Q: What does r²SCAN give for Zn₇Ga₂ (P3̄1m, #162)?
A: The reflectivity at 450 nm is 80 %, the reflectivity at 550 nm is 82 %, the reflectivity at 633 nm is 90 % and the reflectivity at 650 nm is 91 %.

Q: What does r²SCAN give for ZnInGaSe₂S₂ (C2, #5) (remark: signs depend on the cell's orientation)?
A: The EO coefficient r43 is -3.60 pm/V, the EO coefficient r61 is 3.30 pm/V, the EO coefficient r32 is -3.18 pm/V, the EO coefficient r12 is 3.08 pm/V, the EO coefficient r63 is 0.28 pm/V and the EO coefficient r52 is 0.27 pm/V.

Task: estimate the r²SCAN result for Ca₂Pt₄Si₃Sb (P4̄m2, #115).
Answer: cell volume per atom 19 A^3/atom

Task: estimate the HSE06 with spin–orbit coupling result for mobile electrons in Ba₁₀(PO₄)₆S (P3̄, #147).
Answer: Seebeck coefficient at 900 K and a carrier concentration of 1e+18 cm⁻³ -659 μV/K, Seebeck coefficient at 900 K and a carrier concentration of 1e+19 cm⁻³ -461 μV/K, Seebeck coefficient at 900 K and a carrier concentration of 1e+20 cm⁻³ -264 μV/K and Seebeck coefficient at 900 K and a carrier concentration of 1e+21 cm⁻³ -63 μV/K

Task: estimate the r²SCAN result for YbBPO5 (P3221).
Answer: heat of formation -2.8 eV per atom

Q: What does r2SCAN+U give for Mn₃Fe₂Ti(PO₄)₆ (P1, #1)?
A: The 3d orbital population per Mn atom (occupied states) is 4.8, the VBM-referenced center of mass of the occupied Mn 3d partial DOS is -4.45 eV, the 3d orbital population per Fe atom (occupied states) is 6.1, the VBM-referenced center of mass of the occupied Fe 3d partial DOS is -3.25 eV, the 3d orbital population per Ti atom (occupied states) is 1.9 and the VBM-referenced center of mass of the occupied Ti 3d partial DOS is -5.18 eV.

Task: estimate the r²SCAN result for Ni₅Zn₂AlB₂ (P4/mbm, #127).
Answer: Ni 3d PDOS at EF (states/eV/Ni atom) 0.56, Zn 3d PDOS at EF (states/eV/Zn atom) 0.011, Al 3p PDOS at EF (states/eV/Al atom) 0.26 and B 2p PDOS at EF (states/eV/B atom) 0.36

Q: What does r²SCAN give for Cu₃O₄ (P2₁/c, #14)?
A: The Bader partial charge averaged over Cu sites is 1.27 e and the Bader partial charge averaged over O sites is -0.95 e.

Task: estimate the r²SCAN result for LiPa₂UO₈ (F222, #22).
Answer: me* 11.00 m_e

Q: What does GGA-PBEsol give for a (110) slab of Ti₈SnO (C222₁, #20)?
A: The surface formation energy is 2.1 J m⁻².

Q: What does r²SCAN give for SrWON₂ (P1, #1)?
A: The 5d orbital population per W atom (occupied states) is 3.4, the VBM-referenced center of mass of the occupied W 5d partial DOS is -4.77 eV, the 2p orbital population per O atom (occupied states) is 5.1, the VBM-referenced center of mass of the occupied O 2p partial DOS is -3.90 eV, the 2p orbital population per N atom (occupied states) is 4.2 and the VBM-referenced center of mass of the occupied N 2p partial DOS is -3.21 eV.

Task: estimate the r²SCAN result for Pt₅Ge (C2/m, #12).
Answer: bulk elastic modulus 237 GPa

Q: What does HSE give for a defect pair of Hf-site Ba and O-site S (BaHf–SO) in monoclinic hafnia?
A: The metastable (−/0) level relative to the valence band maximum is 3.18 eV, the metastable (−/0) level's depth below the conduction band minimum is 2.50 eV, the metastable (2−/−) level relative to the valence band maximum is 2.33 eV and the metastable (2−/−) level's depth below the conduction band minimum is 3.36 eV.

Task: estimate the SevenNet-0 (machine-learned potential) result for YSc₂In₂N₅ (C2/m, #12).
Answer: cell volume per atom 13 A^3/atom

Q: What does r²SCAN give for Ni8Si2Sb (C2/m)?
A: The Ni 3d PDOS at EF (states/eV/Ni atom) is 0.69, the Si 3p PDOS at EF (states/eV/Si atom) is 0.28, the Sb 5s PDOS at EF (states/eV/Sb atom) is 0.13 and the Sb 5p PDOS at EF (states/eV/Sb atom) is 0.33.

Q: What does r2SCAN+rVV10 give for tetragonal MgF₂(110) covered by cubic CoAl(100) (remark: this method failed a lab check: work of separation)?
A: The work per unit area to separate the interface into two free surfaces is 1.07 J m⁻².

Task: estimate the optB88-vdW result for Ti₂VSe₆ (C2/m, #12) (on the lattice of Mo2VSe6).
Answer: calculated VBM–CBM gap 0.0 eV

Task: estimate the r²SCAN result for VB₃ (C2/m, #12).
Answer: bare conduction-electron plasma energy Ep 3.10 eV, minimum Drude plasma frequency over polarization directions 2.27 eV, solar-weighted absorptance of an optically thick sample 46 %, T_lum (film thickness 10 nm) 20 %, width of the photon-energy range with hyperbolic dispersion 0.00 eV and average interband ε₂ between 800 and 2500 nm 28

Q: What does r2SCAN+rVV10 give for In(101) on Ta3N5(110) (pseudobrookite structure) (remark: this method failed its lab check)?
A: The reversible work per unit area to separate the interface into two free surfaces is 0.89 J m⁻², the work of adhesion (lesser of the work of separation and twice the metal surface energy) is 0.89 J m⁻² and the wetting angle is 43 deg.

Q: What does r²SCAN give for Pb₇Br₂F₁₂ (P6̄, #174)?
A: The bulk modulus B is 48.5 GPa.

Task: estimate the r²SCAN result for LaCuOTe (P4/nmm).
Answer: net magnetization 0.0 μB/atom

Task: estimate the r²SCAN result for the neutral O vacancy (VO) in strontium pyrotantalate (Cmcm, #63) (site 4c at 0 0.65 0.25, O-rich).
Answer: energy of formation with atoms fixed at their unrelaxed positions 6.64 eV and Δμ_tot 0.0 Bohr magnetons

Q: What does HSE06+D3 give for cesium hexaiodostannate (Fm3̄m, #225)?
A: The heat of formation is -1.1 eV per atom.

Q: What does r²SCAN give for a (101̄1) slab of ZnGaBO₄ (R3, #146)?
A: The surface formation energy is 1.1 J m⁻².